Simulation summary

tetragonal Ru4Ni5 (I4/mmm, #139) by PBEsol (remark: without LO-TO splitting) -> highest optical phonon frequency at Γ 276 cm⁻¹
tetragonal CaMg14MnO16 (P4/mmm, #123) by r2SCAN+U -> band-gap shift per unit pressure 27.1 meV/GPa, theoretical slope of E_g versus the natural logarithm of volume -4.35 eV, logarithmic volume derivative of the magnetic moment 0.04, bulk modulus 161 GPa
HfPbBi (Fddd) by r²SCAN -> incompressibility 70 GPa
HfSnO4 (Cmmm), at 3 GPa by N12-SX -> theoretical minimum direct band gap 4.487 eV